According to r²SCAN+U, cubic strontium nickel tungstate (No. 225) has a bulk modulus of 156 GPa.